Within DFT-PBEsol, MgPd6Al in P4/mmm is found to have a unit-cell volume of 116.6 Å³ and a number of formula units Z of 1.